Calculated properties

- D022 VPd$_{3}$ (I4/mmm): LDA+SOC magnetic moment 0.01 μB per atom
- Hf$_{3}$Mn$_{2}$Si$_{4}$ (C2/m): r²SCAN sizes of spin moments (with spin-orbit coupling, Mn) 2.47 μB
- BeZnGe$_{2}$As$_{4}$ (I$\bar{4}$2m), Al$_{\mathrm{Be}}$, in the growth that favours it most: r2SCAN with HSE06 band edges formation energy with Fermi level in mid gap 0.17 eV
- trimagnesium diborate (Mg$_{3}$(BO$_{3}$)$_{2}$) (Pnnm), v$_{\mathrm{Mg}}$, site 2a at 0 0 0: r2SCAN with HSE06 band edges unpaired electrons (charge -1) 1, unpaired electrons (charge -2) 0.00
- Mg$_{3}$Al$_{2}$Se$_{6}$ (R$\bar{3}$m): r²SCAN bulk modulus 31 GPa
- La2CoGa10 (I4/mmm): r²SCAN unscreened plasma energy of free electrons 3.59 eV, least unscreened plasma energy over polarisations 2.58 eV, lowest plasmon 14.05 eV, plasmonic quality −ε1/ε2 at 633 nm 0.22, sunlight absorbed by an opaque piece 38 %, daylight through a 10 nm film 16 %
- iodine(I) bromide (IBr) (Cmcm): optB86b-vdW (remark: doubtful: it relaxed to a cell whose proportions differ from the given one's by over 8%; without LO-TO splitting) highest zone-center phonon 179 cm⁻¹
- BaSrCaFeO$_{5}$ (Imm2), at 8 GPa: PBEsol (remark: doubtful) largest spin moment on one atom 1.804 μB
- ScZr$_{2}$Fe$_{4}$Ge$_{4}$ (Immm): r²SCAN plasma frequency 1.65 eV, rms Fermi velocity 1.87 ×10⁵ m/s, resistivity times mean free path 36.5 ×10⁻¹⁶ Ω m², lowest plasma frequency 1.37 eV, highest plasma frequency 1.94 eV, resistivity times mean free path along best axis 28.8 ×10⁻¹⁶ Ω m²
- Ag$_{2}$VF$_{8}$ (C2/m): HSE06 calculated gap of one spin 2.08 eV
- Ba$_{2}$Pt$_{3}$CuSi$_{4}$ (P$\bar{4}$m2): r²SCAN interband ε2 (3 eV) 6.1, interband ε2 (5 eV) 6.8
- orthorhombic BaPd(010)/monoclinic Sc$_{2}$Si$_{2}$O$_{7}$(010) interface: r2SCAN+rVV10 (remark: this method failed a lab check: work of separation) work of separation 1.18 J/m²